r²SCAN predicts that the (001) surface plane of Au3LaSi [I4mm, #107] (terminated by 2 Au, with Si beneath) has a work function of 4.4 eV.